## Ag2Ca3Sr4 (C2/m, No. 12)
r2SCAN results
electron occupation of the 4d subshell per silver atom: 9.9
occupied Ag 4d band centre relative to EF: -5.10 eV

## Cs2PbBr3F (Immm)
r2SCAN+rVV10 results
electron occupation of the 5p subshell per cesium atom: 6.0
occupied Cs 5p band center relative to the valence band maximum: -7.84 eV
electron occupation of the 6s subshell per lead atom: 1.9
occupied Pb 6s band center relative to the valence band maximum: -6.32 eV
electron occupation of the 6p subshell per lead atom: 1.0
occupied Pb 6p band center relative to the valence band maximum: -3.39 eV

## Li2CoCO7S (P2_1/m, No. 11)
r2SCAN+U results
electron occupation of the 3d subshell per cobalt atom: 7.2
occupied Co 3d band center relative to the valence band maximum: -2.33 eV
electron occupation of the 2p subshell per carbon atom: 1.4
occupied C 2p band center relative to the valence band maximum: -6.16 eV
electron occupation of the 3p subshell per sulfur atom: 1.2
occupied S 3p band center relative to the valence band maximum: -7.14 eV

## Mn3TlLi4Cl12 (P1, No. 1)
r2SCAN+U+rVV10 results
electron occupation of the 6s subshell per thallium atom: 2.0
occupied Tl 6s band center relative to the valence band maximum: -3.28 eV
electron occupation of the 6p subshell per thallium atom: 0.7
electron occupation of the 3d subshell per manganese atom: 5.1
occupied Mn 3d band center relative to the valence band maximum: -3.10 eV
electron occupation of the 3p subshell per chlorine atom: 5.6

## Ga3ZnLa2 (Fmmm, No. 69)
r2SCAN results
electron occupation of the 4s subshell per gallium atom: 1.1
occupied Ga 4s band centre relative to EF: -6.31 eV
electron occupation of the 4p subshell per gallium atom: 2.4
occupied Ga 4p band centre relative to EF: -1.94 eV

## ScCdAgBr6 (P-31c, No. 163)
r2SCAN+rVV10 results
electron occupation of the 4d subshell per silver atom: 9.9
occupied Ag 4d band center relative to the valence band maximum: -1.92 eV
electron occupation of the 4d subshell per cadmium atom: 10
occupied Cd 4d band center relative to the valence band maximum: -7.59 eV
electron occupation of the 3d subshell per scandium atom: 1.5
electron occupation of the 4p subshell per bromine atom: 5.5

## C5H10ClN3 (P2_1/c, No. 14)
r2SCAN+rVV10 results
electron occupation of the 3p subshell per chlorine atom: 5.7
occupied Cl 3p band center relative to the valence band maximum: -1.23 eV

## Ba3YSn2O9 (P-3m1)
r2SCAN results
electron occupation of the 5p subshell per tin atom: 0.9
occupied Sn 5p band centre relative to EF: -3.33 eV
electron occupation of the 2p subshell per oxygen atom: 5.1
occupied O 2p band centre relative to EF: -1.46 eV

## Sn3ZnPd4Ba2 (P-4m2, No. 115)
r2SCAN results
electron occupation of the 5s subshell per tin atom: 1.6
occupied Sn 5s band centre relative to EF: -7.40 eV
electron occupation of the 5p subshell per tin atom: 3.0
occupied Sn 5p band centre relative to EF: -2.50 eV

## Sr3BO5 (I4/mcm, No. 140)
r2SCAN results
electron occupation of the 2p subshell per boron atom: 0.9
occupied B 2p band centre relative to EF: -4.45 eV
electron occupation of the 2p subshell per oxygen atom: 5.1
occupied O 2p band centre relative to EF: -1.99 eV

## Al2BaSi3O4N4 (Cmc2_1, No. 36)
r2SCAN results
electron occupation of the 5p subshell per barium atom: 5.9
occupied Ba 5p band center relative to the valence band maximum: -11.74 eV
electron occupation of the 3p subshell per aluminum atom: 0.8
occupied Al 3p band center relative to the valence band maximum: -3.74 eV
electron occupation of the 3p subshell per silicon atom: 1.1
occupied Si 3p band center relative to the valence band maximum: -4.65 eV

## Cu2BaGeSeS3 (P1, No. 1)
r2SCAN results
electron occupation of the 5p subshell per barium atom: 6.0
occupied Ba 5p band center relative to the valence band maximum: -13.45 eV
electron occupation of the 3d subshell per copper atom: 9.8
occupied Cu 3d band center relative to the valence band maximum: -2.08 eV
electron occupation of the 4s subshell per germanium atom: 1.2
occupied Ge 4s band center relative to the valence band maximum: -10.87 eV

## NiCo5Hf6 (Immm, No. 71)
r2SCAN results
electron occupation of the 5d subshell per hafnium atom: 3.2
occupied Hf 5d band centre relative to EF: -2.58 eV
electron occupation of the 3d subshell per cobalt atom: 7.8
occupied Co 3d band centre relative to EF: -2.47 eV
electron occupation of the 3d subshell per nickel atom: 8.8
occupied Ni 3d band centre relative to EF: -2.38 eV

## Pu3LaK2O12 (C2/m, No. 12)
r2SCAN+U results
electron occupation of the 6d subshell per plutonium atom: 1.5
occupied Pu 6d band center relative to the valence band maximum: -3.90 eV
electron occupation of the 5f subshell per plutonium atom: 4.7
occupied Pu 5f band center relative to the valence band maximum: -2.31 eV
electron occupation of the 2p subshell per oxygen atom: 4.5
occupied O 2p band center relative to the valence band maximum: -2.83 eV

## RbBS2O8 (P4/ncc, No. 130)
r2SCAN results
electron occupation of the 4p subshell per rubidium atom: 6.0
occupied Rb 4p band center relative to the valence band maximum: -7.41 eV
electron occupation of the 2p subshell per boron atom: 1.1
occupied B 2p band center relative to the valence band maximum: -7.51 eV
electron occupation of the 3p subshell per sulfur atom: 1.3
occupied S 3p band center relative to the valence band maximum: -6.29 eV

## 6H-perovskite Ru2CeBa3O9
r2SCAN results
electron occupation of the 5p subshell per barium atom: 5.9
occupied Ba 5p band center relative to the valence band maximum: -12.60 eV
electron occupation of the 5d subshell per cerium atom: 1.6
occupied Ce 5d band center relative to the valence band maximum: -4.32 eV
electron occupation of the 4f subshell per cerium atom: 1.0
occupied Ce 4f band center relative to the valence band maximum: -2.78 eV